DFT results

1. TaRhIr2 (space group P4/mmm): r2SCAN plasma frequency 5.40 eV, rms Fermi velocity 6.98 ×10⁵ m/s, resistivity times mean free path 12.4 ×10⁻¹⁶ Ω m², lowest plasma frequency 5.19 eV, highest plasma frequency 5.50 eV, resistivity times mean free path along best axis 12.0 ×10⁻¹⁶ Ω m²
2. CaPd6Cu6 (space group Immm, #71): r2SCAN interband ε2 (3 eV) 13, interband ε2 (5 eV) 4.8
3. Sc5CN4 (space group I4/m, #87): r2SCAN elastic constant (C16) -2.8 GPa
4. ordered Hg0.25Cd0.75Te (space group P-4m2, #115), Hg-site Li (Li_Hg): r2SCAN+rVV10 with HSE06 band edges transition level above valence band (0/-1) 0.03 eV, transition level below conduction band (0/-1) 1.08 eV
5. Fr2ScF5 (space group P4/mmm, #123): r2SCAN energy above hull 0.0 meV/atom, density 5.01 g/cm³, formation energy with spin-orbit coupling -3.639 eV/atom
6. ZnCdS (Zn fraction 0.5)/InAlP (In fraction 0.125) on GaAs(110): HSE06 + spin-orbit coupling (remark: this method failed a lab check: barrier for electrons) electron barrier from the first layer into the second 0.340 eV
7. VPtSe3Te (space group C2/m, #12): HSE06 magnetic moment 0.25 μB per atom
8. Ni5Al3 (space group Cmmm): r2SCAN resistivity rise at 300 K 0.38 % per K, resistivity at 77 K 1.5 μΩ cm, resistivity of 8nm wire along best of three axes at 300 K 23 μΩ cm, current weighted mean free path at 300 K 11 nm, Drude lifetime at 300 K 23 fs, electronic thermal conductivity by Wiedemann Franz at 300 K 59 W/(m K)
9. Mg4AuBi (space group P4/mmm, #123): r2SCAN mean interband ε2 from 800 to 2500 nm 17
10. Hf4InAlN2 (space group P-6m2): r2SCAN elastic constant (C11) 308 GPa, elastic constant (C12) 79.5 GPa, elastic constant (C13) 103 GPa, elastic constant (C33) 267 GPa, elastic constant (C44) 115 GPa
11. Na2NiVF7 (space group Imma, #74), neutral Na vacancy (Vac_Na) (site 1 of 2), 44-atom cell, from the pure elements: r2SCAN+rVV10 (remark: not the ground state; doubtful: it includes the strain energy of another functional's geometry) formation energy 3.63 eV
12. Ba2Sn3Sb6 (space group Pnma, #62): r2SCAN+rVV10 electron mass (along b) 0.19 m_e, electron mass (along c) 0.62 m_e, electron mass (along a) 0.64 m_e
13. Fe3GeTe2 (space group P6_3/mmc, #194): r2SCAN+rVV10 mean Bader charge (Fe) 0.30 e, mean Bader charge (Ge) -0.17 e, mean Bader charge (Te) -0.37 e
14. CsRb2At3 (space group P-3m1, #164): r2SCAN static dielectric constant 5.1
15. Ba2PtZrO6 (space group Fm-3m, #225), at 300 K: r2SCAN cubic forces at classical thermal displacements percent of harmonic 14, four phonon percent of heat carrying phonons scattering 5, tunnelling percent of conductivity 3
16. Mo3Cu (space group P2/m, #10): PET-OMat-S (machine-learned potential) lowest optical phonon at the zone centre (negative if imaginary) 53.08 cm⁻¹
17. Ba4ZrSe6 (space group R-3c), at 600 K: r2SCAN+rVV10 median free path (heat carriers) 9.7 nm, median speed (heat carriers) 1.9 km/s, median lifetime (heat carriers) 4.3 ps
18. C15H13Cl3EuN3O (space group P-1, #2): r2SCAN+rVV10 mean Bader charge (N) -1.33 e, mean Bader charge (H) 0.18 e, mean Bader charge (Eu) 2.08 e, mean Bader charge (C) 0.20 e, mean Bader charge (O) -1.24 e, mean Bader charge (Cl) -0.73 e
19. ScAu3(010) (space group Pmmn, #59), terminated by half a layer of ScAu over 2 Au: r2SCAN surface energy 1.27 J/m²
20. VPd (space group Pnma), (110) surface, 5.9 Å film: r2SCAN (remark: doubtful: the cells may be in different spin or electronic states, so their differences needn't come from the stated change) density of states within about 0.2 eV of the Fermi level 0.841 states/eV per atom
21. LiYSiO4 (space group P2_1/c, #14): r2SCAN volume 11.8 Å³ per atom
22. pyrite-type PbO2 (space group Pa-3): PBEsol formation energy -0.85 eV per atom; vs measured: PbO2 (plattnerite, P42/mnm): formation enthalpy -277.4 kJ/mol (298.15 K)
23. ordered Ba0.75Sr0.25O (space group Pm-3m, #221): r2SCAN gap slope with pressure -39.8 meV/GPa, theoretical gap slope with log volume 3.15 eV, theoretical least direct gap slope with log volume 3.15 eV, hydrostatic bulk modulus 79.1 GPa
24. ordered Mg0.75Zn0.25O (space group Pm-3m, #221), O vacancy (V_O), site 3d at 0.5 0 0: r2SCAN with HSE06 band edges (remark: further charges may be stable) emission width at 300 K (electron capture at charge +2) 0.66 eV
25. ordered Cu3Ta0.5Nb0.5Se4 (space group F-43m, #216), Ta vacancy (V_Ta): DD-RSH-CAM (remark: further charges may be stable) transition level above valence band (0/-1) 1.61 eV, transition level below conduction band (0/-1) 1.13 eV, transition level above valence band (-1/-2) 2.10 eV, transition level below conduction band (-1/-2) 0.63 eV
26. LuBi2O4I (space group P4/mmm, #123), conduction electrons: HSE06 + spin-orbit coupling highest power factor over relaxation time (300 K) 2.2 ×10¹⁰ W/(m K² s), highest power factor over relaxation time (600 K) 5.9 ×10¹⁰ W/(m K² s), highest power factor over relaxation time (900 K) 9.7 ×10¹⁰ W/(m K² s)
27. NaNbS2 (space group P6_3/mmc, #194), p-type carriers: r2SCAN + spin-orbit coupling (remark: The undoped crystal's own electrons and holes change the coefficient by 10 μV/K or more up to 10¹⁹ per cm³ at 900 K, and the second set's often at heavier doping and lower temperature too. Those values hang on the gap, and on giving electrons and holes the same relaxation time. r2SCAN usually makes a gap too narrow. HSE06 gives these bands a gap of 1.12 eV) highest power factor over relaxation time (600 K) 20 ×10¹⁰ W/(m K² s), highest power factor over relaxation time (900 K) 36 ×10¹⁰ W/(m K² s)
28. Ba8As4OF2 (space group I4/mmm): r2SCAN+rVV10 bulk over shear modulus 3.64, longitudinal sound speed 3.42 km/s, transverse sound speed 1.53 km/s, mean sound speed 1.73 km/s, Debye temperature 164 K, minimum lattice thermal conductivity 0.37 W/(m K)
29. La8PtPd5 (space group I-4): v2-sregTM density of states within about 0.4 eV of the Fermi level 1.009 states/eV per atom
30. K3AgPu2Se6 (space group C2/m): r2SCAN+rVV10 band centre from the valence band top (filled shells, Pu 5f) -1.40 eV, electrons per atom (filled shells, Se 4p) 4.7, band centre from the valence band top (filled shells, Se 4p) -1.81 eV
31. β-Ga2O3 (space group C2/m, #12), defect pair of an O vacancy and Ga-site Ti (V_O–Ti_Ga): HSE06 binding energy (positive if they attract) (Ti_Ga(+1) + v_O(+2) → Ti_Ga–v_O(+3)) -0.73 eV, binding energy (positive if they attract) (Ti_Ga(+1) + v_O(0) → Ti_Ga–v_O(+1)) -0.38 eV, binding energy (positive if they attract) (Ti_Ga(0) + v_O(0) → Ti_Ga–v_O(0)) -0.18 eV
32. NaOH (space group P4/nmm): r2SCAN+rVV10 formation energy -1.44 eV per atom; vs measured: NaOH (rhombic, Cmcm): formation enthalpy -425 kJ/mol (298 K)